Computed values

Within r2SCAN+rVV10 with HSE06 band edges, F_Te in CdAg2GeTe2Se2 (space group No. 5) (at the allowed chemical potentials that minimize its formation energy) is found to have a formation energy with Fermi level in mid gap of 1.30 eV.